{"formula": "AlB2-type Ga2Ba", "sg": "#191", "xc": "HSEsol+SOC", "volume of the unit cell (Z = 1) [Å³]": 84.36, "volume per atom [Å³]": 28.12}
{"formula": "zinc-blende AlP", "xc": "PW91", "unit cell volume (8 atoms) [Å³]": 169.5, "volume per atom [Å³]": 21.19}
{"formula": "intermetallic Ti2Nb5Pd", "sg": "#139", "xc": "DFT (r2SCAN)", "volume of the conventional unit cell (16 atoms) [Å³]": 274.4}
{"formula": "Fe3Al", "sg": "Fm-3m", "xc": "DFT (r2SCAN)", "cell volume (Z = 4) [Å³]": 193.0}
{"formula": "lutetium cobalt boride (LuCoB2)", "sg": "#62", "xc": "DFT (r2SCAN)", "unit cell volume (Z = 4) [Å³]": 172.2}
{"formula": "NpK3Sb2Te6", "sg": "#12", "xc": "r2SCAN+rVV10", "unit cell volume [Å³]": 857.8, "number of formula units Z": 2}
{"formula": "AsSbSTe2", "sg": "#8", "xc": "DFT (PBEsol)", "cell volume V (20 atoms) [Å³]": 530.6, "volume per atom [Å³]": 26.53}
{"formula": "Sr5Cl2Br8", "sg": "#85", "xc": "PET-OMAD-S (machine-learned potential)", "volume of the unit cell (30 atoms) [Å³]": 893.8, "volume per atom [Å³]": 29.79}
{"formula": "intermetallic AgMg", "sg": "#166", "xc": "AM05", "unit cell volume (hexagonal axes) [Å³]": 110.2, "number of atoms in the cell": 6}
{"formula": "Mn4GaSi3", "sg": "R3", "xc": "SevenNet-l3i5 (machine-learned potential)", "unit cell volume (hexagonal axes) [Å³]": 287.3, "number of formula units Z": 3}
{"formula": "intermetallic NiPtZn2", "sg": "#225", "xc": "DFT (r2SCAN)", "unit cell volume [Å³]": 208.2, "number of formula units Z": 4}
{"formula": "Ba2HfTaO6", "sg": "P63/mmc", "xc": "DFT (r2SCAN)", "unit cell volume [Å³]": 580.8, "number of formula units Z": 4}